Computed values

[r²SCAN shifted to the HSE06 gap with spin–orbit coupling] FrBe2F5 [C2]: onset of direct absorption at 1 per μm = 8.82 eV, computed onset above band gap = 0.25 eV, onset of direct absorption at 10 per μm = 9.79 eV, direct absorption at 589 nm = 0.00 per μm, efficiency of an ideal solar cell 0.5 μm thick by direct absorption = 0.0 %
[r²SCAN shifted to the HSE06 gap] Cu4OF6 [P1]: onset of direct absorption at 1 per μm = 4.14 eV, computed onset above band gap = 0.02 eV, onset of direct absorption at 10 per μm = 4.46 eV, direct absorption at 589 nm = 0.00 per μm, efficiency of an ideal solar cell 0.5 μm thick by direct absorption = 0.0 %
[r²SCAN shifted to the HSE06 gap with spin–orbit coupling] Tl2Ca3Cl8 [C2/m]: onset of direct absorption at 1 per μm = 5.19 eV, computed onset above band gap = 0.01 eV, onset of direct absorption at 10 per μm = 5.30 eV, direct absorption at 589 nm = 0.00 per μm, efficiency of an ideal solar cell 0.5 μm thick by direct absorption = 0.0 %
[r²SCAN+rVV10 shifted to the HSE06 gap] AcSiS3 [P21/c]: onset of direct absorption at 1 per μm = 3.89 eV, computed onset above band gap = 0.24 eV, onset of direct absorption at 10 per μm = 4.52 eV, direct absorption at 589 nm = 0.00 per μm, efficiency of an ideal solar cell 0.5 μm thick by direct absorption = 0.1 %
[r²SCAN+rVV10 shifted to the HSE06 gap] Cs3PrAc2Se6 [C2/m] (remark: 4f levels left out): onset of direct absorption at 1 per μm = 3.24 eV, computed onset above band gap = 0.26 eV, onset of direct absorption at 10 per μm = 3.42 eV, direct absorption at 589 nm = 0.00 per μm, efficiency of an ideal solar cell 0.5 μm thick by direct absorption = 2.4 %
[r²SCAN+rVV10 shifted to the HSE06 gap] Sr3O2I2 [C2/m]: onset of direct absorption at 1 per μm = 4.23 eV, computed onset above band gap = 0.12 eV, onset of direct absorption at 10 per μm = 5.48 eV, direct absorption at 589 nm = 0.00 per μm, efficiency of an ideal solar cell 0.5 μm thick by direct absorption = 0.0 %
[r²SCAN+rVV10 shifted to the HSE06 gap] C13H14ClN5 [P-1]: onset of direct absorption at 1 per μm = 3.89 eV, computed onset above band gap = 0.62 eV, onset of direct absorption at 10 per μm = 3.96 eV, direct absorption at 589 nm = 0.00 per μm, efficiency of an ideal solar cell 0.5 μm thick by direct absorption = 1.1 %
[r²SCAN shifted to the HSE06 gap] Cs2MgF4 [I4/mmm]: onset of direct absorption at 1 per μm = 8.62 eV, computed onset above band gap = 0.17 eV, onset of direct absorption at 10 per μm = 9.19 eV, direct absorption at 589 nm = 0.00 per μm, efficiency of an ideal solar cell 0.5 μm thick by direct absorption = 0.0 %
[r²SCAN shifted to the HSE06 gap with spin–orbit coupling] Na2PbSnF6 [R3]: onset of direct absorption at 1 per μm = 4.59 eV, computed onset above band gap = 0.00 eV, onset of direct absorption at 10 per μm = 4.77 eV, direct absorption at 589 nm = 0.00 per μm, efficiency of an ideal solar cell 0.5 μm thick by direct absorption = 0.0 %
[r²SCAN shifted to the HSE06 gap] SnSbF5 [Cc]: onset of direct absorption at 1 per μm = 5.05 eV, computed onset above band gap = 0.31 eV, onset of direct absorption at 10 per μm = 5.14 eV, direct absorption at 589 nm = 0.00 per μm, efficiency of an ideal solar cell 0.5 μm thick by direct absorption = 0.0 %
[r²SCAN+rVV10 shifted to the HSE06 gap] Rb2(N3)Br [P4/mbm]: onset of direct absorption at 1 per μm = 5.65 eV, computed onset above band gap = 0.42 eV, onset of direct absorption at 10 per μm = 6.02 eV, direct absorption at 589 nm = 0.00 per μm, efficiency of an ideal solar cell 0.5 μm thick by direct absorption = 0.0 %
[r²SCAN shifted to the HSE06 gap] Ca(NH2)2 [P21/c]: onset of direct absorption at 1 per μm = 4.42 eV, computed onset above band gap = 0.23 eV, onset of direct absorption at 10 per μm = 6.16 eV, direct absorption at 589 nm = 0.00 per μm, efficiency of an ideal solar cell 0.5 μm thick by direct absorption = 0.0 %
[r²SCAN+U shifted to the HSE06 gap] Ra2CoF6 [I4/mmm]: onset of direct absorption at 1 per μm = 6.87 eV, computed onset above band gap = 1.82 eV, onset of direct absorption at 10 per μm = 6.93 eV, direct absorption at 589 nm = 0.00 per μm, efficiency of an ideal solar cell 0.5 μm thick by direct absorption = 0.0 %
[r²SCAN+rVV10 shifted to the HSE06 gap] Tl2(C2H2O4)(C2O4) [P21/c]: onset of direct absorption at 1 per μm = 4.30 eV, computed onset above band gap = 0.19 eV, onset of direct absorption at 10 per μm = 4.35 eV, direct absorption at 589 nm = 0.00 per μm, efficiency of an ideal solar cell 0.5 μm thick by direct absorption = 0.0 %
[r²SCAN shifted to the HSE06 gap] Li3TeS3Br [R3m]: onset of direct absorption at 1 per μm = 3.15 eV, computed onset above band gap = 0.05 eV, onset of direct absorption at 10 per μm = 3.81 eV, direct absorption at 589 nm = 0.00 per μm, efficiency of an ideal solar cell 0.5 μm thick by direct absorption = 2.9 %
[r²SCAN shifted to the HSE06 gap] Cs2B4O5(OH)4·H2O [P-1]: onset of direct absorption at 1 per μm = 7.42 eV, computed onset above band gap = 0.51 eV, onset of direct absorption at 10 per μm = 8.75 eV, direct absorption at 589 nm = 0.00 per μm, efficiency of an ideal solar cell 0.5 μm thick by direct absorption = 0.0 %
[r²SCAN+rVV10 shifted to the HSE06 gap] FrGaSe2 [C2/c]: onset of direct absorption at 1 per μm = 3.58 eV, computed onset above band gap = 0.19 eV, onset of direct absorption at 10 per μm = 4.02 eV, direct absorption at 589 nm = 0.00 per μm, efficiency of an ideal solar cell 0.5 μm thick by direct absorption = 0.9 %
[r²SCAN shifted to the HSE06 gap] CsCaScF6 [Imma]: onset of direct absorption at 1 per μm = 8.49 eV, computed onset above band gap = 0.12 eV, onset of direct absorption at 10 per μm = 8.93 eV, direct absorption at 589 nm = 0.00 per μm, efficiency of an ideal solar cell 0.5 μm thick by direct absorption = 0.0 %
[r²SCAN+rVV10 shifted to the HSE06 gap] K3SiS3 [C2/m]: onset of direct absorption at 1 per μm = 4.26 eV, computed onset above band gap = 0.25 eV, onset of direct absorption at 10 per μm = 4.68 eV, direct absorption at 589 nm = 0.00 per μm, efficiency of an ideal solar cell 0.5 μm thick by direct absorption = 0.0 %
[r²SCAN shifted to the HSE06 gap] Cs2Te4O9 [I-42d]: onset of direct absorption at 1 per μm = 4.00 eV, computed onset above band gap = 0.19 eV, onset of direct absorption at 10 per μm = 4.21 eV, direct absorption at 589 nm = 0.00 per μm, efficiency of an ideal solar cell 0.5 μm thick by direct absorption = 0.1 %
[r²SCAN shifted to the HSE06 gap] BaHfF6 [Cmme]: onset of direct absorption at 1 per μm = 9.68 eV, computed onset above band gap = 0.16 eV, onset of direct absorption at 10 per μm = 9.89 eV, direct absorption at 589 nm = 0.00 per μm, efficiency of an ideal solar cell 0.5 μm thick by direct absorption = 0.0 %
[r²SCAN+U shifted to the HSE06 gap] LaYCo2O6 [Pmc21]: onset of direct absorption at 1 per μm = 3.05 eV, computed onset above band gap = 0.06 eV, onset of direct absorption at 10 per μm = 3.23 eV, direct absorption at 589 nm = 0.00 per μm, efficiency of an ideal solar cell 0.5 μm thick by direct absorption = 4.1 %
[r²SCAN+rVV10 shifted to the HSE06 gap] Al2S2ICl [Cm]: onset of direct absorption at 1 per μm = 4.36 eV, computed onset above band gap = 1.59 eV, onset of direct absorption at 10 per μm = 5.45 eV, direct absorption at 589 nm = 0.00 per μm, efficiency of an ideal solar cell 0.5 μm thick by direct absorption = 0.6 %
[r²SCAN shifted to the HSE06 gap] ScNbO4 [Pnc2]: onset of direct absorption at 1 per μm = 5.00 eV, computed onset above band gap = 0.08 eV, onset of direct absorption at 10 per μm = 5.26 eV, direct absorption at 589 nm = 0.00 per μm, efficiency of an ideal solar cell 0.5 μm thick by direct absorption = 0.0 %
[r²SCAN shifted to the HSE06 gap] BaSrGeO4 [P21/m]: onset of direct absorption at 1 per μm = 5.58 eV, computed onset above band gap = 0.09 eV, onset of direct absorption at 10 per μm = 6.49 eV, direct absorption at 589 nm = 0.00 per μm, efficiency of an ideal solar cell 0.5 μm thick by direct absorption = 0.0 %
[r²SCAN shifted to the HSE06 gap] Na3PdGa3O8 [R-3m]: onset of direct absorption at 1 per μm = 4.14 eV, computed onset above band gap = 0.61 eV, onset of direct absorption at 10 per μm = 4.61 eV, direct absorption at 589 nm = 0.00 per μm, efficiency of an ideal solar cell 0.5 μm thick by direct absorption = 0.0 %
[r²SCAN+U+rVV10 shifted to the HSE06 gap] RbLiFe2Br8 [C2/m]: onset of direct absorption at 1 per μm = 2.95 eV, computed onset above band gap = 0.09 eV, onset of direct absorption at 10 per μm = 3.21 eV, direct absorption at 589 nm = 0.00 per μm, efficiency of an ideal solar cell 0.5 μm thick by direct absorption = 5.0 %
[r²SCAN+rVV10 shifted to the HSE06 gap] C32H28N2S4 [P-1]: onset of direct absorption at 1 per μm = 3.72 eV, computed onset above band gap = 0.02 eV, onset of direct absorption at 10 per μm = 4.04 eV, direct absorption at 589 nm = 0.00 per μm, efficiency of an ideal solar cell 0.5 μm thick by direct absorption = 0.5 %
[r²SCAN+rVV10 shifted to the HSE06 gap] FrHBrCl [Pm]: onset of direct absorption at 1 per μm = 5.57 eV, computed onset above band gap = 0.06 eV, onset of direct absorption at 10 per μm = 6.56 eV, direct absorption at 589 nm = 0.00 per μm, efficiency of an ideal solar cell 0.5 μm thick by direct absorption = 0.0 %
[r²SCAN shifted to the HSE06 gap] Cs2SrMgF6 [P4/mmm]: onset of direct absorption at 1 per μm = 8.68 eV, computed onset above band gap = 0.08 eV, onset of direct absorption at 10 per μm = 9.40 eV, direct absorption at 589 nm = 0.00 per μm, efficiency of an ideal solar cell 0.5 μm thick by direct absorption = 0.0 %
[r²SCAN shifted to the HSE06 gap] Zn2Sn3O8 [C2/m]: onset of direct absorption at 1 per μm = 3.31 eV, computed onset above band gap = 0.18 eV, onset of direct absorption at 10 per μm = 4.47 eV, direct absorption at 589 nm = 0.00 per μm, efficiency of an ideal solar cell 0.5 μm thick by direct absorption = 2.0 %
[r²SCAN+rVV10 shifted to the HSE06 gap] C13H15ClN4O3 [P1]: onset of direct absorption at 1 per μm = 4.62 eV, computed onset above band gap = 0.05 eV, onset of direct absorption at 10 per μm = 4.95 eV, direct absorption at 589 nm = 0.00 per μm, efficiency of an ideal solar cell 0.5 μm thick by direct absorption = 0.0 %